Computed values

Crystal	Symmetry	Functional	Result
BaAl<sub>2</sub>B<sub>2</sub>O<sub>7</sub>	R32	MACE-MPA-0+D3(BJ) (machine-learned potential)	cell volume (hexagonal axes, 36 atoms) 542.4 Å³
Pb4Sn4S2Te5Se	P2/m	PBEsol	cell volume 473.6 Å³; number of atoms in the cell 16
Ba<sub>2</sub>CrO<sub>4</sub>	P2<sub>1</sub>/m	r2SCAN+U	unit cell volume 240.5 Å³; number of formula units Z 2; volume per atom 17.18 Å³
V<sub>2</sub>Si	I4/mcm	MACE-MPA-0 (machine-learned potential)	unit cell volume (12 atoms) 157.1 Å³; volume per atom 13.09 Å³
Tl<sub>3</sub>TaSe<sub>4</sub>	P-43m	HSEsol	unit-cell volume 472.5 Å³; number of atoms in the cell 8; volume per atom 59.06 Å³
cubic perovskite PbSnO<sub>3</sub>	Pm-3m	revTPSS	volume of the conventional unit cell (5 atoms) 69.09 Å³; volume per atom 13.82 Å³
Fe<sub>2</sub>TiO<sub>5</sub>	P-1	r2SCAN+U	volume of the unit cell (32 atoms) 335.4 Å³; volume per atom 10.48 Å³
Cu<sub>4</sub>Bi<sub>3</sub>SbS<sub>8</sub>	Pm	r2SCAN	cell volume (Z = 1) 347.2 Å³; volume per atom 21.70 Å³
TaNbSe<sub>5</sub>	Imma	PBE	unit cell volume (28 atoms) 809.1 Å³
NiS	Fm-3m	PET-OMat-S (machine-learned potential)	volume of the conventional unit cell 105.6 Å³; number of atoms in the cell 8
CoIrRu<sub>16</sub>	C2/m	PBEsol	cell volume V (36 atoms) 476.5 Å³; volume per atom 13.24 Å³
GaB<sub>2</sub>As<sub>2</sub>Sb	I-4m2	PET-OMat-S (machine-learned potential)	conventional cell volume (Z = 2) 222.7 Å³
Tl2Ba2GeSe5	P21	r2SCAN	unit cell volume 1288 Å³; number of formula units Z 4
PtSn<sub>4</sub>	Ccce	vdW-DF-C09	volume of the unit cell (20 atoms) 484.5 Å³
Cs2BaMg2S4	C2/m	PET-OMAD-S (machine-learned potential)	unit cell volume 552.1 Å³; number of formula units Z 2
Ba<sub>2</sub>MoS<sub>4</sub>	I4/mmm	PBEsol	unit cell volume (Z = 2) 337.4 Å³
Hf2FeSi	I-4m2	MACE-MPA-0 (machine-learned potential)	unit cell volume 267.3 Å³; number of formula units Z 4
InAlSb2	P3m1	PBEsol	unit-cell volume 127.0 Å³; number of atoms in the cell 4; volume per atom 31.75 Å³
monoclinic ReMo₂WS₈	No. 6	PBE+D3(BJ)	cell volume V (Z = 1) 204.3 Å³; volume per atom 17.03 Å³
Hf<sub>2</sub>ZrSe<sub>5</sub>Te	P3m1	rev-vdW-DF2	volume of the unit cell 231.5 Å³; number of atoms in the cell 9; volume per atom 25.72 Å³
ZrIr<sub>7</sub>	Fm-3m	PBEsol	volume of the unit cell (Z = 4) 467.1 Å³
MgSb<sub>2</sub>	Immm	r2SCAN+rVV10	cell volume 310.3 Å³; number of atoms in the cell 12
Y<sub>2</sub>Al<sub>2</sub>Se	R-3m	r2SCAN+SOC	unit-cell volume (hexagonal axes) 348.7 Å³; number of atoms in the cell 15
KDy(CO<sub>3</sub>)<sub>2</sub>	C2/c	PBE0	conventional cell volume 526.4 Å³; number of formula units Z 4; volume per atom 13.16 Å³